First-principles data

When TaFeO4 (Pbcn) is calculated with r²SCAN+U, the vibrational free energy at 50 K is 69 meV per atom, the vibrational free energy at 100 K is 68 meV per atom, the vibrational free energy at 200 K is 60 meV per atom, the vibrational free energy at 298 K is 44 meV per atom, the vibrational free energy at 600 K is -38 meV per atom and the vibrational free energy at 1000 K is -202 meV per atom.

We ran r2SCAN on Zr2N2S (P6_3/mmc) and found that its vibrational free energy at 50 K is 65 meV per atom, its vibrational free energy at 100 K is 64 meV per atom, its vibrational free energy at 200 K is 56 meV per atom, its vibrational free energy at 298 K is 40 meV per atom, its vibrational free energy at 600 K is -45 meV per atom and its vibrational free energy at 1000 K is -213 meV per atom.

When InFeBa2O5 (Imma) is calculated with r²SCAN+U, the vibrational free energy at 50 K is 50 meV per atom, the vibrational free energy at 100 K is 47 meV per atom, the vibrational free energy at 200 K is 33 meV per atom, the vibrational free energy at 298 K is 10 meV per atom, the vibrational free energy at 600 K is -101 meV per atom and the vibrational free energy at 1000 K is -304 meV per atom.

We ran r²SCAN+rVV10 on PtP2O6F2 (P-3) and found that its vibrational free energy at 50 K is 93 meV per atom, its vibrational free energy at 100 K is 92 meV per atom, its vibrational free energy at 200 K is 84 meV per atom, its vibrational free energy at 298 K is 71 meV per atom, its vibrational free energy at 600 K is -2 meV per atom and its vibrational free energy at 1000 K is -149 meV per atom.

We ran r²SCAN+U on Mn3YSr2O8 (P4/mmm) and found that its vibrational free energy at 50 K is 56 meV per atom, its vibrational free energy at 100 K is 54 meV per atom, its vibrational free energy at 200 K is 44 meV per atom, its vibrational free energy at 298 K is 26 meV per atom, its vibrational free energy at 600 K is -68 meV per atom and its vibrational free energy at 1000 K is -250 meV per atom.

We ran r2SCAN on alpha-Zn3BO7P and found that its vibrational free energy at 50 K is 87 meV per atom, its vibrational free energy at 100 K is 86 meV per atom, its vibrational free energy at 200 K is 77 meV per atom, its vibrational free energy at 298 K is 62 meV per atom, its vibrational free energy at 600 K is -17 meV per atom and its vibrational free energy at 1000 K is -173 meV per atom.

When InAl11O17 (P63/mmc) is calculated with r2SCAN, the vibrational free energy at 50 K is 89 meV per atom, the vibrational free energy at 100 K is 88 meV per atom, the vibrational free energy at 200 K is 82 meV per atom, the vibrational free energy at 298 K is 72 meV per atom, the vibrational free energy at 600 K is 7 meV per atom and the vibrational free energy at 1000 K is -130 meV per atom.

When Hf (P6/mmm) is calculated with r2SCAN, the vibrational free energy at 50 K is 19 meV per atom, the vibrational free energy at 100 K is 12 meV per atom, the vibrational free energy at 200 K is -15 meV per atom, the vibrational free energy at 298 K is -54 meV per atom, the vibrational free energy at 600 K is -219 meV per atom and the vibrational free energy at 1000 K is -497 meV per atom.

We ran r2SCAN on Zr2Ag3F14 (P-1) and found that its vibrational free energy at 50 K is 46 meV per atom, its vibrational free energy at 100 K is 43 meV per atom, its vibrational free energy at 200 K is 27 meV per atom, its vibrational free energy at 298 K is 2 meV per atom, its vibrational free energy at 600 K is -114 meV per atom and its vibrational free energy at 1000 K is -325 meV per atom.

We ran r²SCAN+rVV10 on CsAg4Cl7 (Immm) and found that its vibrational free energy at 50 K is 20 meV per atom, its vibrational free energy at 100 K is 13 meV per atom, its vibrational free energy at 200 K is -15 meV per atom, its vibrational free energy at 298 K is -55 meV per atom, its vibrational free energy at 600 K is -221 meV per atom and its vibrational free energy at 1000 K is -502 meV per atom.

When Cs2NaCoC6N6 (P2_1/c) is calculated with r2SCAN, the vibrational free energy at 50 K is 92 meV per atom, the vibrational free energy at 100 K is 88 meV per atom, the vibrational free energy at 200 K is 72 meV per atom, the vibrational free energy at 298 K is 49 meV per atom, the vibrational free energy at 600 K is -59 meV per atom and the vibrational free energy at 1000 K is -252 meV per atom.

When HfAg3NaSe4 (P-43m) is calculated with r²SCAN+rVV10, the vibrational free energy at 50 K is 21 meV per atom, the vibrational free energy at 100 K is 13 meV per atom, the vibrational free energy at 200 K is -15 meV per atom, the vibrational free energy at 298 K is -55 meV per atom, the vibrational free energy at 600 K is -222 meV per atom and the vibrational free energy at 1000 K is -503 meV per atom.

We ran r2SCAN on BaAg2F8 (I-4) and found that its vibrational free energy at 50 K is 45 meV per atom, its vibrational free energy at 100 K is 41 meV per atom, its vibrational free energy at 200 K is 23 meV per atom, its vibrational free energy at 298 K is -5 meV per atom, its vibrational free energy at 600 K is -129 meV per atom and its vibrational free energy at 1000 K is -351 meV per atom.

When IrTe6I3 (R-3c) is calculated with r²SCAN+rVV10, the vibrational free energy at 50 K is 17 meV per atom, the vibrational free energy at 100 K is 9 meV per atom, the vibrational free energy at 200 K is -22 meV per atom, the vibrational free energy at 298 K is -64 meV per atom, the vibrational free energy at 600 K is -239 meV per atom and the vibrational free energy at 1000 K is -532 meV per atom.

When triclinic V2Sr2O7 is calculated with r2SCAN, the vibrational free energy at 50 K is 68 meV per atom, the vibrational free energy at 100 K is 66 meV per atom, the vibrational free energy at 200 K is 54 meV per atom, the vibrational free energy at 298 K is 35 meV per atom, the vibrational free energy at 600 K is -61 meV per atom and the vibrational free energy at 1000 K is -241 meV per atom.

When Sn2CoO5 (Cmcm) is calculated with r²SCAN+U, the vibrational free energy at 50 K is 67 meV per atom, the vibrational free energy at 100 K is 65 meV per atom, the vibrational free energy at 200 K is 56 meV per atom, the vibrational free energy at 298 K is 40 meV per atom, the vibrational free energy at 600 K is -47 meV per atom and the vibrational free energy at 1000 K is -216 meV per atom.

When Ru2TmBa3O9 (P6_3/mmc) is calculated with r2SCAN, the vibrational free energy at 50 K is 55 meV per atom, the vibrational free energy at 100 K is 52 meV per atom, the vibrational free energy at 200 K is 39 meV per atom, the vibrational free energy at 298 K is 18 meV per atom, the vibrational free energy at 600 K is -86 meV per atom and the vibrational free energy at 1000 K is -281 meV per atom.

When SrS2C2N2 (C2/c) is calculated with r2SCAN, the vibrational free energy at 50 K is 84 meV per atom, the vibrational free energy at 100 K is 81 meV per atom, the vibrational free energy at 200 K is 66 meV per atom, the vibrational free energy at 298 K is 43 meV per atom, the vibrational free energy at 600 K is -63 meV per atom and the vibrational free energy at 1000 K is -255 meV per atom.

When SnSr2 (Pnma) is calculated with r2SCAN, the vibrational free energy at 50 K is 15 meV per atom, the vibrational free energy at 100 K is 7 meV per atom, the vibrational free energy at 200 K is -25 meV per atom, the vibrational free energy at 298 K is -68 meV per atom, the vibrational free energy at 600 K is -247 meV per atom and the vibrational free energy at 1000 K is -544 meV per atom.

We ran r²SCAN+rVV10 on ScLaSe3 (Pnma) and found that its vibrational free energy at 50 K is 26 meV per atom, its vibrational free energy at 100 K is 21 meV per atom, its vibrational free energy at 200 K is -1 meV per atom, its vibrational free energy at 298 K is -34 meV per atom, its vibrational free energy at 600 K is -180 meV per atom and its vibrational free energy at 1000 K is -432 meV per atom.